Simulation summary

| Formula | Symmetry | Case | Theory | Remark | Result |
|---|---|---|---|---|---|
| BaInAsO | Pmc21 | - | r²SCAN+rVV10 | - | bandgap pressure coefficient αP 6.3 meV/GPa; calculated ∂Eg/∂(ln V) -0.30 eV; calculated logarithmic volume derivative of the minimum direct bandgap -1.05 eV; bulk modulus 47.1 GPa |
| monoclinic Na2S2ScSe2Y | P2/m | - | r2SCAN meta-GGA | - | average volume per atom 22.9 Å³ per atom |
| HfSnS3 | Pnma | F on S's site, site 4c at 0.17 0.25 0.49, in the growth that favours it most | r²SCAN+rVV10 with HSE06 band edges | - | defect formation energy E^f for a mid-gap Fermi level 0.66 eV |
| double perovskite Ba2MnMoO6 | Fm-3m | at 300 K | r²SCAN+U | - | median phonon mean free path for heat conduction 9.2 nm; median speed of heat-carrying phonons 2.7 km/s; τ_median of heat-conducting phonons 4.4 ps |
| orthorhombic HfLiPuS4 | Imma | - | r2SCAN meta-GGA | - | electron mass parallel to the a-axis 0.32 m_0; electron effective mass along c 0.43 m_0; electron effective mass along b 0.67 m_0 |
| hexagonal CsNdO2(0001) surface | P63/mmc | top layer half a plane of Cs, then O, from the bulk band edges | HSE06 hybrid DFT | 4f levels left out | surface ionization potential 2.78 eV |
| tetragonal CoPt6Ti | P4/mmm | - | r2SCAN meta-GGA | - | magnitude of CQ(Co) 9.25 MHz; max. NQR freq. (Co) 1.98 MHz |
| cubic Cr2MnTa | F-43m | - | HISS | - | density of states N(E) averaged over approximately EF ± 0.2 eV 0.253 states/eV per atom; ⟨vF⟩ 4.089 10⁵ m/s |
| tetragonal Cs2F8NpRb | I-4m2 | - | r²SCAN+U | - | Np-projected spin moment magnitude from a calculation with spin-orbit coupling 1.69 Bohr magnetons; spin contribution to the total magnetic moment with SOC 1.89 μB per formula unit |
| orthorhombic Cs3KS4 | Immm | - | r²SCAN with spin–orbit coupling | - | energy separation of the spin-split valence bands 0.00 meV; α (VB spin splitting) 0.00 eV Å; spin splitting of the conduction band 0.00 meV; conduction-band spin-splitting constant α 0.00 eV Å |
| monoclinic LaO4Ta | - | mobile holes (h⁺) | HSE06 with spin–orbit coupling | - | absolute Seebeck coefficient S(T = 900 K) at doping level N = 1e+18 cm⁻³ 855 uV/K; absolute Seebeck coefficient S(T = 900 K) at doping level N = 1e+19 cm⁻³ 656 uV/K; absolute Seebeck coefficient S(T = 900 K) at doping level N = 1e+20 cm⁻³ 458 uV/K; absolute Seebeck coefficient S(T = 900 K) at doping level N = 1e+21 cm⁻³ 262 uV/K |
| Sb(0001) on top of ScN(001) | - | - | r²SCAN+rVV10 with HSE06 band edges | - | Schottky barrier to the conduction band 0.48 eV |
| tetragonal Ga5Sr | I4/mmm | - | r2SCAN meta-GGA | - | electric field gradient (EFG) Vzz at strontium nuclei 0.34 ×10²¹ V/m²; EFG asymmetry parameter η at the Sr site 0.00; magnitude of CQ(Sr) 2.53 MHz; max. NQR freq. (Sr) 0.422 MHz |
| amorphous (La2O3)0.342(SiO2)0.658 | - | - | a learned potential | - | density 4.608 g/cm³; atomic number density ρ0 67.690 atoms/nm³; coordination number averaged over all cations 5.710 |
| triclinic AgAlBr3Cl | P1 | - | r²SCAN+rVV10 | - | formation energy -1.10 eV per atom |
| hexagonal GaMg2 | P-62m | - | r²SCAN+rVV10 | - | calculated band gap 0.00 eV |
| trigonal Al2InP2Sb | P3m1 | - | r2SCAN meta-GGA | - | formation energy -0.39 eV per atom |
| kesterite Cu2Se4SnZn | I-4 | +1% biaxial strain in the (100) plane, other dimensions held | DFT (PBEsol) | - | lowest Γ-point phonon frequency excluding acoustic modes (imaginary reported as negative) 61.38 cm^-1 |
| Ga4SnSb2Te | I-42m | - | r²SCAN with spin–orbit coupling | The undoped crystal's own electrons and holes change the coefficient by 10 μV/K or more up to 10¹⁸ per cm³ at 600 K and up to 10¹⁹ at 900 K, and the second set's often at heavier doping and lower temperature too. Those values, of which some even have their sign reversed, hang on the gap, and on giving electrons and holes the same relaxation time. r2SCAN usually makes a gap too narrow. HSE06 gives these bands a gap of 0.63 eV | S_undoped(300 K) with DOS scattering -398 uV/K; S_undoped(600 K) with DOS scattering -199 uV/K; S_undoped(900 K) with DOS scattering -146 uV/K |
| Na4CdOF4 | I4/mmm | (114) surface | r2SCAN meta-GGA | - | surface energy 0.51 J m-2 |
| alpha-AgO4S | C2/c | - | HSE06 hybrid DFT | - | largest magnitude of the magnetisation integrated over one Ag-centred atomic sphere 0.55 Bohr magnetons |
| triclinic F11OV3 | P1 | - | r²SCAN+U+rVV10 | - | formation energy -2.85 eV per atom |
| tetragonal Ag2HgS4Sn | I-42m | - | r²SCAN+rVV10 | may be too low, without LO-TO splitting | maximum phonon frequency 353 cm^-1 |
| monoclinic Sb2CNH3F14 | P21/m | - | r²SCAN+rVV10 | - | mean Bader basin volume V_Bader of Sb 8.3 Å3; mean Bader basin volume V_Bader of C 2.1 Å3; mean Bader basin volume V_Bader of N 11.2 Å3; mean Bader basin volume V_Bader of H 2.3 Å3; mean Bader basin volume V_Bader of F 15.4 Å3 |